Calculated properties

- Hf4Fe2In3Sn2 [P2/m, monoclinic]: r2SCAN meta-GGA formation energy -0.24 eV per atom
- LaAlTe2 [Pm]: r2SCAN+rVV10 hole mass (along b) 0.092 m_e, hole mass (at 4° from the normal to the bc plane) 0.33 m_e, hole mass (at 4° from c) 0.92 m_e
- AlGa3N3As [Cm, monoclinic]: HSE06 hybrid DFT volume 13.6 Å³ per atom
- Ca2IrZnN [P4/mmm, tetragonal]: r2SCAN meta-GGA states at Fermi level with spin-orbit coupling 0.25 per eV per atom, cohesive energy with spin-orbit coupling 3.98 eV/atom